Within r2SCAN+rVV10, Ba2Cu2Te2S (C2/m) is found to have a stiffness coefficient c46 of 2.6 GPa.